Calculated properties

1. K3Cd2SbO6 in C2/m: a model fitted to full electron-phonon transport (PBEsol, on bands fitted to HSE06's) optimal orientation-averaged n-type S²σ from a model fitted to full e-ph matrix elements 2.2 μW/(cm K²)